Calculations on rhombohedral CoNi2Mn in R-3m with hybrid DFT (HSE06) yield a volume of the conventional unit cell (hexagonal axes, Z = 3) of 148.4 Å³.
Calculations on hexagonal Hf3C in P6322 with SevenNet-l3i5 (machine-learned potential) yield a conventional cell volume of 143.7 Å³ and a number of atoms in the cell of 8.
Calculations on orthorhombic Nb2Ni2SiGe in Imma with DFT (LDA) yield a conventional cell volume of 321.9 Å³, a number of atoms in the cell of 24 and a volume per atom of 13.41 Å³.
Calculations on Ti2TaVN2 in P4mm with DFT-PBEsol yield a volume of the conventional unit cell of 70.05 Å³, a number of atoms in the cell of 6 and a volume per atom of 11.68 Å³.
With DFT-PBEsol, we obtain for monoclinic Au3Ag2In2Sb3 in C2/m a cell volume (20 atoms) of 458.0 Å³.
With DFT (r2SCAN), we obtain for rhombohedral NaBaH3 in R-3c a cell volume (hexagonal axes) of 473.4 Å³ and a number of atoms in the cell of 30.
With DFT (r2SCAN), we obtain for tetragonal Fe4CoB2P in I4/mcm a unit cell volume (32 atoms) of 302.7 Å³ and a volume per atom of 9.460 Å³.
With DFT (LDA), we obtain for cubic LiLuNiSn in F-43m a conventional cell volume of 249.1 Å³ and a number of atoms in the cell of 16.
With DFT (r2SCAN), we obtain for rhombohedral Zn2AuGaO4 in R3m a unit-cell volume (hexagonal axes, Z = 3) of 299.5 Å³.
Calculations on cubic Ni3PdC in Pm-3m with DFT-PBEsol yield a unit-cell volume (Z = 1) of 52.77 Å³ and a volume per atom of 10.55 Å³.
Calculations on orthorhombic Ba2Ru2AsP in Imma with HISS yield a unit-cell volume of 671.0 Å³ and a number of formula units Z of 4.
Calculations on CoGe2Al6 in P-62m with DFT-PBEsol yield a volume of the conventional unit cell of 141.2 Å³ and a number of formula units Z of 1.
Calculations on rhombohedral KScO2 in R-3m with DFT-PBE yield a cell volume V (hexagonal axes) of 167.6 Å³ and a number of formula units Z of 3.
With DFT-PBE, we obtain for tetragonal InGaScN3 in I4mm a volume of the unit cell of 144.8 Å³ and a number of atoms in the cell of 12.
Calculations on rhombohedral Sn2ZrRuO6 in R3m with DFT-PBE yield a unit cell volume (hexagonal axes) of 415.0 Å³ and a number of atoms in the cell of 30.
Calculations on Cs2Na3LiAsP in Pm with DFT-PBEsol yield a unit-cell volume of 243.8 Å³ and a number of formula units Z of 1.